DFT results

MACE-MPA-0 (machine-learned potential) run on hexagonal Ti₆InSb₂ (space group #189) finished: unit cell volume (Z = 1) = 170.3 Å³
DFT-PBEsol run on LaWO4 (space group Cmmm) finished: conventional cell volume = 170.8 Å³, number of atoms in the cell = 12
DFT (LDA) run on trigonal KNi₃P₂ (space group #164) finished: volume of the conventional unit cell = 90.36 Å³, number of atoms in the cell = 6, volume per atom = 15.06 Å³
DFT (r2SCAN) run on orthorhombic VRu₂Zn (space group #63) finished: unit-cell volume = 211.7 Å³, number of formula units Z = 4, volume per atom = 13.23 Å³
DFT (r2SCAN) run on cubic MnCoSb (space group #225) finished: cell volume (Z = 32) = 1591 Å³, volume per atom = 16.57 Å³
DFT (r2SCAN) run on triclinic CuWO₄ finished: unit cell volume = 133.6 Å³, number of atoms in the cell = 12
r²SCAN+rVV10 run on orthorhombic Ag₂BiInS₄ (space group #31) finished: unit cell volume (16 atoms) = 398.2 Å³, volume per atom = 24.89 Å³
MACE-MPA-0 (machine-learned potential) run on rhombohedral ordered K₁.₅Li₁.₅P (space group #166) finished: conventional cell volume (hexagonal axes) = 642.2 Å³, number of atoms in the cell = 24